crystal  space group  functional  r2SCAN Eg w/ SOC [eV]
C10H8N2O7P2Sn3  P-1  r²SCAN with spin–orbit coupling  2.02
TlInGa2I4  P2/m  r²SCAN with spin–orbit coupling  1.22